First-principles data

When Fe3Si (Fm-3m) is calculated with PET-OMat-S (machine-learned potential), the conventional cell volume is 173.7 Å³, the number of formula units Z is 4 and the volume per atom is 10.85 Å³.
We ran r²SCAN on LaScAl2O6 (I-42m) and found that its conventional cell volume is 203.6 Å³ and its number of atoms in the cell is 20.
When ZnInGaSnN₄ (Pm) is calculated with WC, the conventional cell volume (8 atoms) is 109.4 Å³ and the volume per atom is 13.67 Å³.
When TiTaTc intermetallic (P3m1) is calculated with r²SCAN, the conventional cell volume (Z = 1) is 48.36 Å³.
We ran MACE-MPA-0+D3(BJ) (machine-learned potential) on Ba₃Si₆N₂O₁₂ (P-3) and found that its conventional cell volume (23 atoms) is 321.9 Å³ and its volume per atom is 13.99 Å³.
We ran PET-MAD-S 1.6 (machine-learned potential) on V₄GaPb intermetallic (P4/mmm) and found that its conventional cell volume (6 atoms) is 91.37 Å³ and its volume per atom is 15.23 Å³.
We ran BEEF-vdW on Sc₂RhPd intermetallic (Immm) and found that its conventional cell volume (8 atoms) is 141.5 Å³.
We ran GGA-PBE on Hf₄ZrC₄N (R3m) and found that its conventional cell volume (hexagonal axes, 30 atoms) is 374.8 Å³.
We ran rev-vdW-DF2 on TiMoS₄ (titanium molybdenum sulfide) (Cm) and found that its conventional cell volume is 433.3 Å³, its number of atoms in the cell is 24 and its volume per atom is 18.05 Å³.
We ran r²SCAN on SrCu₂ZnO₄ (strontium copper zinc oxide) (P4/mmm) and found that its conventional cell volume (Z = 1) is 107.6 Å³.
When TlOsO4 (I41/a) is calculated with r²SCAN, the conventional cell volume is 433.2 Å³ and the number of formula units Z is 4.
When BaMg₂N₂ (barium magnesium nitride) (Pnma) is calculated with r²SCAN, the conventional cell volume is 301.2 Å³, the number of atoms in the cell is 20 and the volume per atom is 15.06 Å³.
When TiCu intermetallic (P-6m2) is calculated with revPBE, the conventional cell volume (Z = 1) is 29.92 Å³ and the volume per atom is 14.96 Å³.
We ran GGA-PBEsol on LuGeS (P4/nmm) and found that its conventional cell volume is 114.3 Å³ and its number of formula units Z is 2.
When WMo₂ intermetallic (I4/mmm) is calculated with r²SCAN, the conventional cell volume is 94.67 Å³ and the number of formula units Z is 2.
When Si₂CGe (R3m) is calculated with GGA-PBEsol, the conventional cell volume (hexagonal axes) is 177.0 Å³ and the number of formula units Z is 3.